Simulation summary

compound, symmetry, case, method, remark, surface energy σ [J/m^2]
CsLa(SO₄)₂, P2₁/c, "(101̄) surface, terminated by Cs (out of CsLaO) over O, O, O, S, LaO (out of CsLaO) and 2 O", r²SCAN, -, 0.30
BaIr2GaSn, P4/nmm, "(100) surface, 6.6 Å film", WC, doubtful: it includes the strain energy of another functional's geometry, 1.14
Tl₂UO₆, P321, (112̄0) surface, r²SCAN, -, 0.65
K₂(NO₂)(NO₃), P1, (100) surface, r²SCAN, perhaps lowered by a distortion, 0.21
BaTi2O5, C2, (201) surface, r²SCAN, -, 1.03
Mg₂LaInSi, I4mm, "(100) surface, 6.6 Å thin film", GGA-PBEsol, -, 1.11
ThGe₂, Cmmm, (131) surface, r²SCAN, -, 1.09
Sc₅Te₆Se₂, C2/m, (001) surface, r²SCAN+rVV10, -, 0.14
Fe₂NiB, Pnma, (110) surface, r²SCAN, -, 2.58
Mg₂Ti₃O₈, P1̄, (101̄) surface, r²SCAN, -, 0.99
Bi₇Ge₈TaTe₂₀, Cm, (101) surface, r²SCAN+rVV10, may be polar, 0.38
Ti2Sn3O10, Cmm2, (100) surface, r²SCAN+rVV10, -, 1.27
P₂Cl₄, P1̄, (102) surface, r²SCAN+rVV10, -, 0.12
InAsO3, R3m, (11-23) surface, r²SCAN, may be polar, 0.80
TiSiC₂, P4̄m2, "(100) surface, 11.1 Å thin film", GGA-PBEsol, -, 2.09
TbNiGa, Pnma, "(001) surface, ending in Ga over Ni", r²SCAN, -, 1.64